First-principles data

1. IrO6Os2 (space group P42/mnm): DFT-r2SCAN unit-cell volume (18 atoms) 191.5 Å³
2. Hg2SSe (space group I-42d): r2SCAN+D4 unit-cell volume 438.6 Å³, number of formula units Z 4, volume per atom 27.41 Å³
3. CoFe2Pd3 (space group P2/m): DFT-r2SCAN unit-cell volume (Z = 1) 81.49 Å³
4. PS3Tl (space group Immm): rSCAN unit-cell volume 507.2 Å³, number of formula units Z 4, volume per atom 25.36 Å³
5. Al4SSeTe2 (space group Pm): DFT-PBE unit-cell volume 233.5 Å³, number of formula units Z 1
6. AlRuW (space group I4mm): MS2 unit-cell volume 84.87 Å³, number of atoms in the cell 6
7. Ta3N5 (space group Cmcm): DFT-PBEsol unit-cell volume 405.7 Å³, number of atoms in the cell 32, volume per atom 12.68 Å³
8. Au3Sn2Sb (space group C2/c): DFT-r2SCAN unit-cell volume 606.5 Å³, number of formula units Z 4
9. Ag2Ga4HgSm2Zn (space group C222): DFT-PBEsol unit-cell volume (20 atoms) 400.7 Å³
10. S4SnTe (space group P2/m): HSE06+D3 unit-cell volume (Z = 1) 145.3 Å³
11. B3C3Y (space group R-3c): DFT-r2SCAN unit-cell volume (hexagonal axes, Z = 6) 480.1 Å³, volume per atom 11.43 Å³
12. BeMnSe2 (space group I-42d): PET-OMat-S (machine-learned potential) (remark: not the ground state) unit-cell volume (Z = 4) 338.2 Å³
13. tetragonal Cl5CsPb2 (space group I4/mcm): r2SCAN+rVV10 unit-cell volume 947.5 Å³, number of atoms in the cell 32
14. Ga2Al3P2As3 (space group Imm2): PET-OMat-S (machine-learned potential) unit-cell volume (20 atoms) 449.4 Å³
15. BaNi2Si (space group Pmmn): SevenNet-l3i5 (machine-learned potential) unit-cell volume 160.9 Å³, number of formula units Z 2
16. HfO6Sn2 (space group I4/mmm): r2SCAN+rVV10 unit-cell volume (Z = 2) 193.9 Å³